First-principles data

Q: What does LDA give for tetragonal Ag1 Bi1 Cu1 [I4/mmm, No. 139]?
A: The cell volume per atom is 19.2 Å3/atom.

Task: estimate the LDA result for SrFe2Se6 [P-31m] (at 1.5 GPa) (remark: doubtful: the cells may differ in a second way, such as a distortion that only some of them made, so their differences needn't come from the stated change).
Answer: net spin moment 0.14 μB per atom

Q: What does r2SCAN+D3(BJ) give for C12H8AgN5O3 [C2] (at 2 GPa) (remark: doubtful)?
A: The directionally averaged hole effective mass (harmonic mean) is 3.971 m₀.

Q: What does r2SCAN+SOC give for p-type carriers in monoclinic Al2 Cu2 Se3 Te1 [C2, No. 5]?
A: The peak relaxation-time-normalized power factor at 300 K with S at least 100 μV K⁻¹ in absolute value is 9.3 ×10¹⁰ W/(m K² s).

Q: What does r2SCAN+U+rVV10 give for monoclinic C₄H₆NiO₆ [P2₁/c, No. 14]?
A: The repeat distance per layer in the bulk is 4.72 Å and the distance of closest approach between atoms of different layers is 1.68 Å.

Q: What does r2SCAN give for tetragonal N2 Na1 V1 [I4̄2d, No. 122]?
A: The density of states effective mass for electrons is 1.7 m₀, the electron effective density of states (Nc) at 300 K is 5.6e+19 cm^-3, the splitting between the lowest and second-lowest conduction bands is 0.34 eV, the mh is 1.9 m₀, the hole DOS mass mdh is 4.7 m₀ and the valence-band effective DOS at 300 K is 2.6e+20 cm^-3.

Task: estimate the HSE06 result for monoclinic Cs2 O7 Se2 [C2/c, No. 15].
Answer: computed direct band gap 5.47 eV and computed Eg^SOC 5.43 eV

Q: What does HSE06 give for tetragonal Ba1 F7 Li2 Rb2 [I4/mmm, No. 139]?
A: The maximum absolute site-projected moment within F spheres is 0.24 μ_B.

Task: estimate the derived from AMSET without the carriers' screening of phonons (r2SCAN's bands fitted to HSE06's, with spin-orbit coupling), and from the phonons' Boltzmann equation (r2SCAN+rVV10) result for orthorhombic As1 Ge1 Te1 [Pnna, No. 52] (temperature: 300).
Answer: n-type zT_max at 600 K with κ_lat extrapolated from 300 K 0.45

Task: estimate the r2SCAN with HSE06 band edges result for a nitrogen atom occupying an oxygen lattice site (N_O) in orthorhombic Al4 Ba1 O7 [Pmn2₁, No. 31] (4b position, fractional coordinates 0.22, 0.86, 0.33).
Answer: ZPL energy for electron capture by the 0 charge state 3.57 eV, dFC (electron capture, initial charge state 0) 1.56 eV, mean phonon energy ħω for electron capture at q = 0 70 meV, lower limit on the Huang–Rhys factor for electron capture by a center of charge 0 22.2 and free-to-bound emission peak (radiative electron capture, initial q = 0) 2.01 eV

Task: estimate the r2SCAN result for orthorhombic As2 P2 Zr7 [Imm2, No. 44].
Answer: CIELAB lightness L* 73, CIELAB a* 3, b* coordinate in CIELAB colour space 2 and chroma (C*ab) 4

Task: estimate the r2SCAN+rVV10 result for orthorhombic Ag2 Ba1 Si1 Te4 [I222, No. 23].
Answer: Vzz(Si) 0.66 ×10²¹ V/m², Si-site field-gradient asymmetry parameter 0.49, Vzz(Te) 41.0 ×10²¹ V/m² and Te-site field-gradient asymmetry parameter 0.70

Q: What does r2SCAN+rVV10 with HSE06 band edges give for BiAlO₃(112̄0) on a SiC(110) (F4̄3m) substrate?
A: The valence band offset of the film with respect to the substrate is -1.90 eV.

Task: estimate the HSE06 result for triclinic Ca1 Cl8 Li2 Mo1 [P1̄, No. 2].
Answer: computed direct band gap 1.74 eV

Q: What does r2SCAN give for hexagonal Al1 Dy1 Ni1 [P6̄2m, No. 189]?
A: The ratio of the second-largest to the largest principal plasma energy is 0.56, the solar absorptance of a flat surface is 40 %, the T_vis (daylight, 200 nm thick film) is 0.00 %, the plasmonic quality factor −ε1/ε2 at 555 nm is 0.00, the reflectance at 555 nm is 54 % and the variation of reflectance R with polarisation at 555 nm is 8 points.

Task: estimate the PBEsol result for orthorhombic Ba4 Cu1 Mn1 Si6 [Fmm2, No. 42] (remark: not the ground state).
Answer: cell volume per atom 24.7 Å3/atom